First-principles data

crystal & symmetry & case & method & remark & result \\
\hline
Al2GeO & I-42d & - & DFT-r2SCAN & has imaginary modes; may be too low, without LO-TO splitting & upper limit of the phonon spectrum 499 cm⁻¹ \\
GdAl3 & R-3m & - & DFT-r2SCAN & - & normalized volume derivative of the magnetic moment, (V/M)(dM/dV) 0.04; bulk modulus of elasticity 72.1 GPa \\
C$_{17}$H$_{17}$O$_5$P & P2$_1$ & - & DFT-HSE06 & - & computed band gap E$_g$ 2.9 eV \\
(110) Al$_{14}$Sr$_{12}$O$_{32}$Te surface & I-4 & - & DFT-r2SCAN & may be polar & specific surface energy 1.2 J m-2 \\
NbFe$_2$Si & Fm-3m & - & DFT-r2SCAN & - & cell volume per atom 13 A^3/atom \\
TcZrO$_4$ & P-42$_1$m & - & DFT-HSE06 & - & computed band gap E$_g$ 2.3 eV \\
GaScAg$_2$S$_4$ & I-4 & - & r2SCAN shifted to the HSE06 gap & - & n$_∞$ 2.40; optical permittivity ε$_{opt}$ 5.77; refractive index at 589 nm 2.57; Δn(λ → ∞) 0.017; birefringence Δn at 589 nm 0.013; Abbe coefficient 11 \\
Ni5O8 & Imm2 & - & r2SCAN+U & - & effective density of states in the valence band at room temperature 3.5e+19 cm^-3; valence-band separation E$_{v1}$ − E$_{v2}$ within the VBM spin channel 0.15 eV; energy spacing ΔE between the α- and β-spin valence-band tops 1.10 eV \\
RbCs$_3$N$_6$Cl$_2$ & P4 & - & HSE06+BSE & - & ground-state direct-exciton binding energy 2.595 eV; BSE refractive index at 589 nm 1.779 \\
PtNi2Co3 & P4/mmm & - & BEEF-vdW & - & lowest ω$_{opt}$(Γ) (< 0 if imaginary) 83.80 cm⁻¹ \\
schafarzikite-type MgSb$_2$O$_4$ & - & O self-interstitial (O$_{\mathrm{i}}$) & r2SCAN with HSE06 band edges & - & unpaired electron number in the q = +2 state 0.00; unpaired electron number in the q = 0 state 0.00; unpaired electron number in the q = -1 state 1; unpaired electron number in the q = -2 state 0.00 \\
NaW$_2$O$_9$As & P2$_1$2$_1$2$_1$ & As monovacancy (V$_{\mathrm{As}}$) & DD-RSH-CAM & - & transition level ε(2−/5−) measured from the VBM 3.34 eV; transition level ε(2−/5−) measured down from the CBM 1.35 eV \\
Zn$_2$Ca$_3$O$_5$ & Pmn2$_1$ & - & DFT-r2SCAN & - & ρ$_{calc}$ 4.21 g/cm³; atomization energy per atom 4.89 eV atom⁻¹ \\
Zn$_3$Mg$_2$SeS$_4$ & I-4m2 & Co substitutional on Mg (Co$_{\mathrm{Mg}}$) & r2SCAN with HSE06 band edges & further charges may be stable & transition level ε(+/0) measured from the VBM 0.42 eV; transition level ε(+/0) measured down from the CBM 3.11 eV; transition level ε(0/−) measured from the VBM 3.04 eV; transition level ε(0/−) measured down from the CBM 0.49 eV \\
IrZn$_2$BiO$_8$ & Cmmm & - & DFT-r2SCAN & - & average net Bader charge per Bi atom 2.54 e; average net Bader charge per Zn atom 1.46 e; average net Bader charge per Ir atom 2.42 e; average net Bader charge per O atom -0.99 e \\
Al$_{0.5625}$Ga$_{0.4375}$As$_{0.1875}$Sb$_{0.8125}$/In$_{0.25}$Al$_{0.75}$As$_{0.5625}$Sb$_{0.4375}$ heterojunction on GaSb(001) & - & - & HSE06+SOC & - & CBO (second layer relative to the first layer) -0.155 eV; VBO (first layer relative to the second layer) 0.256 eV; computed energy gap of the first layer 1.22 eV; computed energy gap of the second layer 1.32 eV \\